According to GGA-PBEsol, tetragonal Ba3SrNi2P2O12 (space group P-4m2, no. 115) has a volume of the conventional unit cell of 234.0 Å³ and a number of formula units Z of 1.